[HSE12] VRuGa (space group I4mm), W substituting for V, 1 in 9: DOS within ~0.4 eV of EF = 0.295 states/eV per atom
[r2SCAN] CaCo5 (space group P6/mmm), Ta substituting for Ca, 1 in 6: DOS within ~0.4 eV of EF = 0.851 states/eV per atom, spin polarisation near the Fermi level = -62.70 %, net spin magnetisation per cell = 50.46 μ_B, largest on-site spin moment = 1.910 μ_B
[WC] Y-Ag-Ga compound Y2Ag2Ga3 (space group C2/m, no. 12): DOS within ~0.4 eV of EF = 0.483 states/eV per atom
[PBEsol] Ni-Ir-Cu compound NiIr2Cu21 (space group P2/m, no. 10): DOS within ~0.4 eV of EF = 0.522 states/eV per atom